DFT results

We ran PET-OMat-S (machine-learned potential) on monoclinic Ti₃CoSi₃Ge (Pm) and found that its volume of the conventional unit cell is 116.0 Å³ and its number of formula units Z is 1.